Computed values

orthorhombic dititanium carbide [Pnma], (100) surface, 5.0 Å thick layer by BEEF-vdW => vacuum work function 3.1 eV
orthorhombic Fe5GeSi2 [Cmcm], (110) surface by r2SCAN => vacuum work function 4.9 eV
orthorhombic Zr3InS [Cmcm], (130) surface by r²SCAN+rVV10 => vacuum work function 4.0 eV
orthorhombic Ce2NiB10 [Pbam], (201) surface, top layer 2 B, then B by r2SCAN => vacuum work function 3.9 eV
Sc3NiAl3Si2, (10-10) film, about 11 Å thick (on the ordered crystal's own axes), with Mg for the outermost Sc by mBEEF => vacuum work function 4.0 eV
NiCuTe, thin (001)-oriented layer, about 12 Å thick, orientation given in the ordered crystal's axes, with manganese in place of the outermost copper by HSE06 => vacuum work function 4.0 eV
tetragonal NaHf2Ta2Al13Si [P4/nmm], (001) surface by r2SCAN => vacuum work function 2.0 eV
monoclinic Ta6O [C2/m], (001) surface by r2SCAN => vacuum work function 4.6 eV